When Ba₂MgAg₄Ge₃ [P-4m2, No. 115] is calculated with DFT (r2SCAN), the hyperbolic spectral bandwidth Δ(ħω) is 0.00 eV and the avg. Im ε_inter for λ from 800 to 2500 nm is 30.
When LuAl [Pbcm] is calculated with DFT (r2SCAN), the hyperbolic spectral bandwidth Δ(ħω) is 0.00 eV and the avg. Im ε_inter for λ from 800 to 2500 nm is 44.
When Y₂Ni₄GaSi₃ [P-4m2, No. 115] is calculated with DFT (r2SCAN), the hyperbolic spectral bandwidth Δ(ħω) is 0.00 eV and the avg. Im ε_inter for λ from 800 to 2500 nm is 30.
When SrMg₄Pd [Pmma, No. 51] is calculated with DFT (r2SCAN), the hyperbolic spectral bandwidth Δ(ħω) is 0.00 eV and the avg. Im ε_inter for λ from 800 to 2500 nm is 39.
When La₂MgSn₈ [P4/mmm, No. 123] is calculated with DFT (r2SCAN), the hyperbolic spectral bandwidth Δ(ħω) is 0.00 eV and the avg. Im ε_inter for λ from 800 to 2500 nm is 56.
When Sr₂LaIr [Amm2, No. 38] is calculated with r2SCAN+rVV10, the hyperbolic spectral bandwidth Δ(ħω) is 0.00 eV and the avg. Im ε_inter for λ from 800 to 2500 nm is 32.
We ran DFT (r2SCAN) on Zr4NiCu [I422] and found that its hyperbolic spectral bandwidth Δ(ħω) is 0.00 eV and its avg. Im ε_inter for λ from 800 to 2500 nm is 64.
When Zn3GaAl [C2/m] is calculated with DFT (r2SCAN), the hyperbolic spectral bandwidth Δ(ħω) is 0.00 eV and the avg. Im ε_inter for λ from 800 to 2500 nm is 97.
We ran DFT (r2SCAN) on SrRhSn₄ [Cmcm, No. 63] and found that its hyperbolic spectral bandwidth Δ(ħω) is 0.00 eV and its avg. Im ε_inter for λ from 800 to 2500 nm is 49.
We ran DFT (r2SCAN) on LaIrAuGe₂ [P4/nmm, No. 129] and found that its hyperbolic spectral bandwidth Δ(ħω) is 0.00 eV and its avg. Im ε_inter for λ from 800 to 2500 nm is 30.
When MgAg8In2 [C2/m] is calculated with DFT (r2SCAN), the hyperbolic spectral bandwidth Δ(ħω) is 0.00 eV and the avg. Im ε_inter for λ from 800 to 2500 nm is 32.
When Pt4Zn3In [I4/mmm] is calculated with DFT (r2SCAN), the hyperbolic spectral bandwidth Δ(ħω) is 0.00 eV and the avg. Im ε_inter for λ from 800 to 2500 nm is 17.
We ran DFT (r2SCAN) on ScZr4Rh [C2/m] and found that its hyperbolic spectral bandwidth Δ(ħω) is 0.00 eV and its avg. Im ε_inter for λ from 800 to 2500 nm is 49.
We ran DFT (r2SCAN) on CaPd2Zn2 [I4/mmm] and found that its hyperbolic spectral bandwidth Δ(ħω) is 0.00 eV and its avg. Im ε_inter for λ from 800 to 2500 nm is 42.
We ran r2SCAN+rVV10 on CaLa₂SbN [P4/mmm, No. 123] and found that its hyperbolic spectral bandwidth Δ(ħω) is 0.00 eV and its avg. Im ε_inter for λ from 800 to 2500 nm is 15.
When PdIn₂ [I4/mcm, No. 140] is calculated with DFT (r2SCAN), the hyperbolic spectral bandwidth Δ(ħω) is 0.00 eV and the avg. Im ε_inter for λ from 800 to 2500 nm is 44.
We ran DFT (r2SCAN) on La₂Cu₃ [Cmce, No. 64] and found that its hyperbolic spectral bandwidth Δ(ħω) is 0.00 eV and its avg. Im ε_inter for λ from 800 to 2500 nm is 52.
We ran DFT (r2SCAN) on Mg₃Au₂ [I4/mmm, No. 139] and found that its hyperbolic spectral bandwidth Δ(ħω) is 0.00 eV and its avg. Im ε_inter for λ from 800 to 2500 nm is 40.
When Ca₃Ga₂ [C2/c, No. 15] is calculated with DFT (r2SCAN), the hyperbolic spectral bandwidth Δ(ħω) is 0.00 eV and the avg. Im ε_inter for λ from 800 to 2500 nm is 29.
When CaNi₂Cu [R-3m, No. 166] is calculated with DFT (r2SCAN), the hyperbolic spectral bandwidth Δ(ħω) is 0.00 eV and the avg. Im ε_inter for λ from 800 to 2500 nm is 43.
We ran DFT (r2SCAN) on omega-Fe [P6/mmm] and found that its hyperbolic spectral bandwidth Δ(ħω) is 0.00 eV and its avg. Im ε_inter for λ from 800 to 2500 nm is 21.
When Y₂Au₂Ga₃ [C2/m, No. 12] is calculated with DFT (r2SCAN), the hyperbolic spectral bandwidth Δ(ħω) is 0.00 eV and the avg. Im ε_inter for λ from 800 to 2500 nm is 43.
We ran DFT (r2SCAN) on LiCd₃ [P6₃/mmc, No. 194] and found that its hyperbolic spectral bandwidth Δ(ħω) is 0.00 eV and its avg. Im ε_inter for λ from 800 to 2500 nm is 40.
We ran DFT (r2SCAN) on Mg₂ZnAl₂ [C2/c, No. 15] and found that its hyperbolic spectral bandwidth Δ(ħω) is 0.00 eV and its avg. Im ε_inter for λ from 800 to 2500 nm is 81.